{"compound": "Ti₄CBi₂N", "space_group": "P3̄m1, #164", "method": "r²SCAN", "volume-normalized absorption cross section of a small nanosphere in water (400–700 nm) [μm²/μm³]": 17, "volume-normalized absorption cross section of a small nanosphere in water (700–1350 nm) [μm²/μm³]": 5.0}
{"compound": "UPTe", "space_group": "I4/mmm", "method": "r²SCAN", "volume-normalized absorption cross section of a small nanosphere in water (400–700 nm) [μm²/μm³]": 13, "volume-normalized absorption cross section of a small nanosphere in water (700–1350 nm) [μm²/μm³]": 5.1}
{"compound": "Au₄Zn₅Al", "space_group": "C2/m, #12", "method": "r²SCAN", "volume-normalized absorption cross section of a small nanosphere in water (400–700 nm) [μm²/μm³]": 11, "volume-normalized absorption cross section of a small nanosphere in water (700–1350 nm) [μm²/μm³]": 2.0}
{"compound": "Y₃RhC₄", "space_group": "Immm, #71", "method": "r²SCAN", "volume-normalized absorption cross section of a small nanosphere in water (400–700 nm) [μm²/μm³]": 14, "volume-normalized absorption cross section of a small nanosphere in water (700–1350 nm) [μm²/μm³]": 8.1}